HfBi₂CaO₆ (space group R3), holes
functional: r2SCAN with spin–orbit coupling
remark: The holes are so heavy that they may hop rather than move in bands, which the calculation assumes
(S²σ/τ)_max at T = 300 K: 11 ×10¹⁰ W/(m K² s)
(S²σ/τ)_max at T = 600 K: 9.3 ×10¹⁰ W/(m K² s)
(S²σ/τ)_max at T = 900 K: 9.7 ×10¹⁰ W/(m K² s)

SnCdAg₂Te₄ (space group I4̄2m), holes
functional: HSE06 with spin–orbit coupling
maximum power factor divided by relaxation time at 300 K with a Seebeck coefficient magnitude of at least 100 μV/K: 4.9 ×10¹⁰ W/(m K² s)
maximum power factor divided by relaxation time at 900 K with a Seebeck coefficient magnitude of at least 100 μV/K: 30 ×10¹⁰ W/(m K² s)

NaBeAs (space group P63/mmc), electrons
functional: HSE06 with spin–orbit coupling
(S²σ/τ)_max at T = 300 K: 25 ×10¹⁰ W/(m K² s)
(S²σ/τ)_max at T = 600 K: 79 ×10¹⁰ W/(m K² s)
(S²σ/τ)_max at T = 900 K: 130 ×10¹⁰ W/(m K² s)

BiB₂O₄F (space group P3₂), electrons
functional: r2SCAN with spin–orbit coupling
(S²σ/τ)_max at T = 300 K: 6.6 ×10¹⁰ W/(m K² s)
(S²σ/τ)_max at T = 600 K: 7.7 ×10¹⁰ W/(m K² s)
(S²σ/τ)_max at T = 900 K: 8.2 ×10¹⁰ W/(m K² s)

Na2UTe2O10 (space group C2/m), holes
functional: r2SCAN with spin–orbit coupling
remark: The holes are so heavy that they may hop rather than move in bands, which the calculation assumes
(S²σ/τ)_max at T = 300 K: 9.2 ×10¹⁰ W/(m K² s)
(S²σ/τ)_max at T = 600 K: 12 ×10¹⁰ W/(m K² s)
(S²σ/τ)_max at T = 900 K: 12 ×10¹⁰ W/(m K² s)

AlCuTeS (space group Cc), holes
functional: HSE06 with spin–orbit coupling
maximum power factor divided by relaxation time at 300 K with a Seebeck coefficient magnitude of at least 100 μV/K: 4.3 ×10¹⁰ W/(m K² s)

Bi₂Sr₂O₅ (space group P2₁/m), electrons
functional: HSE06 with spin–orbit coupling
(S²σ/τ)_max at T = 300 K: 21 ×10¹⁰ W/(m K² s)
(S²σ/τ)_max at T = 600 K: 45 ×10¹⁰ W/(m K² s)
(S²σ/τ)_max at T = 900 K: 68 ×10¹⁰ W/(m K² s)

SnAu₂Cs₂S₄ (space group Fddd), electrons
functional: r2SCAN with spin–orbit coupling
maximum power factor divided by relaxation time at 300 K with a Seebeck coefficient magnitude of at least 100 μV/K: 2.6 ×10¹⁰ W/(m K² s)
maximum power factor divided by relaxation time at 600 K with a Seebeck coefficient magnitude of at least 100 μV/K: 9.7 ×10¹⁰ W/(m K² s)

Ca₃Sr₂Sb₄ (space group P2₁/c), holes
functional: HSE06 with spin–orbit coupling
(S²σ/τ)_max at T = 300 K: 8.2 ×10¹⁰ W/(m K² s)
(S²σ/τ)_max at T = 600 K: 21 ×10¹⁰ W/(m K² s)
(S²σ/τ)_max at T = 900 K: 28 ×10¹⁰ W/(m K² s)

potassium hexacyanoplatinate (space group P3̄1m), holes
functional: r2SCAN with spin–orbit coupling
remark: The holes are so heavy that they may hop rather than move in bands, which the calculation assumes
(S²σ/τ)_max at T = 300 K: 2.0 ×10¹⁰ W/(m K² s)
(S²σ/τ)_max at T = 600 K: 1.2 ×10¹⁰ W/(m K² s)
(S²σ/τ)_max at T = 900 K: 1.1 ×10¹⁰ W/(m K² s)

magnesium aluminium oxide spinel, electrons
functional: HSE06 with spin–orbit coupling
(S²σ/τ)_max at T = 300 K: 2.6 ×10¹⁰ W/(m K² s)
(S²σ/τ)_max at T = 600 K: 7.2 ×10¹⁰ W/(m K² s)
(S²σ/τ)_max at T = 900 K: 13 ×10¹⁰ W/(m K² s)

Al₂GeS (space group I4̄2d), electrons
functional: HSE06 with spin–orbit coupling
(S²σ/τ)_max at T = 300 K: 5.3 ×10¹⁰ W/(m K² s)
(S²σ/τ)_max at T = 600 K: 18 ×10¹⁰ W/(m K² s)
(S²σ/τ)_max at T = 900 K: 35 ×10¹⁰ W/(m K² s)

C₄H₁₀CaN₂O₁₀ (space group C2/c), electrons
functional: r2SCAN with spin–orbit coupling
remark: The electrons are so heavy that they may hop rather than move in bands, which the calculation assumes
(S²σ/τ)_max at T = 300 K: 4.9 ×10¹⁰ W/(m K² s)

tellurium(VI) oxide (space group R3̄c), holes
functional: HSE06 with spin–orbit coupling
(S²σ/τ)_max at T = 300 K: 22 ×10¹⁰ W/(m K² s)
(S²σ/τ)_max at T = 600 K: 42 ×10¹⁰ W/(m K² s)
(S²σ/τ)_max at T = 900 K: 51 ×10¹⁰ W/(m K² s)

HfTe5 (space group Cmcm), holes
functional: HSE06 with spin–orbit coupling
maximum power factor divided by relaxation time at 300 K with a Seebeck coefficient magnitude of at least 100 μV/K: 7.2 ×10¹⁰ W/(m K² s)
maximum power factor divided by relaxation time at 600 K with a Seebeck coefficient magnitude of at least 100 μV/K: 27 ×10¹⁰ W/(m K² s)

MoSc₂O₆ (space group P4₂/mnm), holes
functional: r2SCAN with spin–orbit coupling
(S²σ/τ)_max at T = 300 K: 6.2 ×10¹⁰ W/(m K² s)
(S²σ/τ)_max at T = 600 K: 16 ×10¹⁰ W/(m K² s)
(S²σ/τ)_max at T = 900 K: 25 ×10¹⁰ W/(m K² s)

GaZn₂CuTe₄ (space group I4̄2m), holes
functional: HSE06 with spin–orbit coupling
(S²σ/τ)_max at T = 300 K: 5.3 ×10¹⁰ W/(m K² s)
(S²σ/τ)_max at T = 600 K: 16 ×10¹⁰ W/(m K² s)
(S²σ/τ)_max at T = 900 K: 31 ×10¹⁰ W/(m K² s)

Cu2MgSiSe2S2 (space group Fmm2), electrons
functional: r2SCAN with spin–orbit coupling
maximum power factor divided by relaxation time at 300 K with a Seebeck coefficient magnitude of at least 100 μV/K: 1.9 ×10¹⁰ W/(m K² s)
maximum power factor divided by relaxation time at 600 K with a Seebeck coefficient magnitude of at least 100 μV/K: 5.8 ×10¹⁰ W/(m K² s)

SrCaAs2O7 (space group P-1), electrons
functional: r2SCAN with spin–orbit coupling
(S²σ/τ)_max at T = 300 K: 2.9 ×10¹⁰ W/(m K² s)
(S²σ/τ)_max at T = 600 K: 7.8 ×10¹⁰ W/(m K² s)
(S²σ/τ)_max at T = 900 K: 14 ×10¹⁰ W/(m K² s)

Be₂Si₂AsP₃ (space group C2), holes
functional: HSE06 with spin–orbit coupling
maximum power factor divided by relaxation time at 300 K with a Seebeck coefficient magnitude of at least 100 μV/K: 14 ×10¹⁰ W/(m K² s)

copper aluminium disulphide (space group P4̄m2), electrons
functional: HSE06 with spin–orbit coupling
(S²σ/τ)_max at T = 300 K: 7.8 ×10¹⁰ W/(m K² s)
(S²σ/τ)_max at T = 600 K: 32 ×10¹⁰ W/(m K² s)
(S²σ/τ)_max at T = 900 K: 68 ×10¹⁰ W/(m K² s)

MoLaN₃ (space group R3c), electrons
functional: r2SCAN with spin–orbit coupling
remark: The undoped crystal's own electrons and holes change the coefficient by 10 μV/K or more up to 10¹⁸ per cm³ at 900 K, and the second set's often at heavier doping and lower temperature too. Those values hang on the gap, and on giving electrons and holes the same relaxation time. r2SCAN usually makes a gap too narrow. HSE06 gives these bands a gap of 1.91 eV
(S²σ/τ)_max at T = 300 K: 27 ×10¹⁰ W/(m K² s)
(S²σ/τ)_max at T = 600 K: 68 ×10¹⁰ W/(m K² s)
(S²σ/τ)_max at T = 900 K: 96 ×10¹⁰ W/(m K² s)

CaCu2S2 (space group P-3m1), electrons
functional: HSE06 with spin–orbit coupling
(S²σ/τ)_max at T = 300 K: 6.6 ×10¹⁰ W/(m K² s)
(S²σ/τ)_max at T = 600 K: 35 ×10¹⁰ W/(m K² s)
(S²σ/τ)_max at T = 900 K: 74 ×10¹⁰ W/(m K² s)

Pb₂SeO₄F₂ (space group C2/c), electrons
functional: r2SCAN with spin–orbit coupling
maximum power factor divided by relaxation time at 300 K with a Seebeck coefficient magnitude of at least 100 μV/K: 13 ×10¹⁰ W/(m K² s)